Formula; Symmetry; System; Functional; Result
Au2CdSiSeTe3; P1; -; PBEsol; formation energy -0.06 eV/atom
Bi₂WO₆; No. 29; substitutional chromium impurity at the tungsten site; r2SCAN with HSE06 band edges; "transition level above valence band (0/-1) 1.90 eV; transition level below conduction band (0/-1) 1.46 eV; transition level above valence band (-1/-2) 2.02 eV; transition level below conduction band (-1/-2) 1.34 eV; transition level above valence band (-2/-3) 2.12 eV; transition level below conduction band (-2/-3) 1.24 eV"